Calculated properties

compound  symmetry  system  functional  remark  result
tetragonal Cs2TlCd2Cl7  I4/mmm, no. 139  -  HSE06  -  calculated minimum direct band gap 4.46 eV; calculated Eg^SOC 3.90 eV; calculated direct band gap with SOC 4.44 eV
orthorhombic Ge3Te2Se  Pmmn, no. 59  -  HSE06 with spin–orbit coupling  -  Seebeck tensor component Scc at 300 K without doping -426 μV/K
rhombohedral Ce6WO12  R-3, no. 148  temperature: 300  r²SCAN  -  relative weight of four-phonon processes in the scattering of heat-conducting phonons at 300 K (r2SCAN Boltzmann transport) 5.0 %; κ-weighted median phonon MFP (r2SCAN, BTE, 300 K) 33.5 nm
rhombohedral Ba2IrNi  R3m, no. 160  -  vdW-DF2  -  net magnetization 0.00 μB/atom
antiperovskite Ca3SnO  Pm-3m  O on Sn's site  DD-RSH-CAM  further charges may be stable  (0/1+) level relative to the valence band maximum 0.19 eV; (0/1+) level's depth below the conduction band minimum 0.00 eV
tetragonal Ni7AlAs2Te2  I4/mmm, no. 139  -  r²SCAN  -  free-carrier plasma energy without interband screening 4.78 eV; lowest principal unscreened plasma frequency 1.63 eV; lowest plasmon frequency 19.07 eV; −ε1/ε2 at 633 nm 0.61; solar absorptance of an opaque sample 32 %; visible transmittance T_vis at a film thickness of 10 nm 26 %
monoclinic Ca3ZnO4  Pm, no. 6  -  PBEsol  -  lowest zone-center optical phonon frequency (negative if imaginary) 63.99 1/cm
monoclinic HgV2O6 (mercury(II) metavanadate)  C2/m, no. 12  -  r²SCAN+U  -  calculated minimum direct band gap 2.67 eV